Q: What does r2SCAN+rVV10 give for Nd2Sb in I4/mmm?
A: The conventional cell volume (12 atoms) is 365.3 Å³.

Q: What does PBEsol give for Ca2AgZn3 in R-3m?
A: The cell volume V (hexagonal axes, 18 atoms) is 352.4 Å³.

Q: What does r2SCAN+rVV10 give for Th5Sn2As4N4 in R-3m?
A: The volume of the conventional unit cell (hexagonal axes, Z = 3) is 999.0 Å³.

Task: estimate the revTPSS result for Sc2TaNbGe2 in P-4m2.
Answer: volume of the unit cell 112.3 Å³, number of formula units Z 1 and volume per atom 18.72 Å³

Task: estimate the r²SCAN result for Cs2LiCrBr6 in P-3m1.
Answer: unit cell volume (10 atoms) 318.5 Å³

Q: What does r²SCAN give for ScHf4N4 in I4/m?
A: The cell volume (Z = 2) is 232.2 Å³.

Q: What does r²SCAN give for Al3GaAs4 in Pm-3m?
A: The conventional cell volume is 147.4 Å³ and the number of formula units Z is 1.

Q: What does PBEsol give for CaCoO2 in P4/mmm?
A: The volume of the conventional unit cell is 44.90 Å³ and the number of formula units Z is 1.

Task: estimate the PBE+U result for CoNi2OF4 in Cmc2_1.
Answer: volume of the conventional unit cell (32 atoms) 404.2 Å³

Task: estimate the PET-MAD-S 1.6 (machine-learned potential) result for Zn2CdSe2Te in Cmc2_1.
Answer: conventional cell volume 634.5 Å³ and number of formula units Z 4

Q: What does r2SCAN+U give for ZnFeSiO4 in Imma?
A: The conventional cell volume (28 atoms) is 275.8 Å³ and the volume per atom is 9.850 Å³.

Task: estimate the PBEsol result for Sr8Bi5As in I-4.
Answer: conventional cell volume 977.5 Å³ and number of formula units Z 2

Q: What does r2SCAN+rVV10 give for Ge4SSeTe2 in Pm?
A: The unit-cell volume is 203.5 Å³ and the number of formula units Z is 1.

Task: estimate the r2SCAN+SOC result for Sr2MgZn in R3m.
Answer: cell volume (hexagonal axes) 464.0 Å³ and number of formula units Z 3

Task: estimate the PBEsol result for Ga2Al2TeS3Se2 in P1.
Answer: conventional cell volume 242.6 Å³ and number of formula units Z 1

Q: What does MEAM (force field) give for one-dimensional long-period superstructure PdCu3 in P4/mmm?
A: The conventional cell volume is 336.9 Å³ and the number of atoms in the cell is 28.

Task: estimate the r²SCAN result for ordered Zr0.8Hf0.2S2 in Immm.
Answer: unit cell volume (30 atoms) 610.0 Å³

Q: What does MS1 give for AgCu6Ge in P-6m2?
A: The unit-cell volume is 99.17 Å³ and the number of formula units Z is 1.

Task: estimate the r2SCAN0 result for tetragonal BaO2 in I4/mmm.
Answer: volume of the conventional unit cell 98.10 Å³ and number of atoms in the cell 6

Task: estimate the SevenNet-l3i5 (machine-learned potential) result for CrSi2 in I4/mmm.
Answer: volume of the unit cell 71.61 Å³ and number of atoms in the cell 6

Q: What does r²SCAN give for ZnCdGe2O6 in R3?
A: The unit cell volume (hexagonal axes, 30 atoms) is 300.5 Å³.

Task: estimate the r2SCAN+rVV10 result for SiAs2 in P-42_1m.
Answer: conventional cell volume (6 atoms) 140.6 Å³

Task: estimate the PET-OMAD-S (machine-learned potential) result for CuPt-ordered In0.5Ga0.5Sb in R3m.
Answer: volume of the conventional unit cell (hexagonal axes) 379.0 Å³ and number of atoms in the cell 12

Task: estimate the MACE-MPA-0 (machine-learned potential) result for Nb3VN5 in Cm.
Answer: cell volume V 197.1 Å³ and number of atoms in the cell 18